Q: What does PET-OMat-S (machine-learned potential) give for In2AlPSb2 [I-4m2]?
A: The unit cell volume (12 atoms) is 370.5 Å³.

Task: estimate the hybrid DFT (HSE06) result for Heusler FeCo2Ge [Fm-3m].
Answer: unit cell volume (Z = 4) 187.1 Å³

Q: What does DFT (r2SCAN) give for NaRhTl2 [Cmcm]?
A: The unit cell volume is 365.3 Å³ and the number of formula units Z is 4.

Q: What does mBEEF give for ZrTaV4 [F-43m]?
A: The unit cell volume is 368.7 Å³, the number of formula units Z is 4 and the volume per atom is 15.36 Å³.